Simulation summary

[r²SCAN+rVV10] C13H14F2N6O2 [P-1]: volume of the unit cell (Z = 2) = 692.6 Å³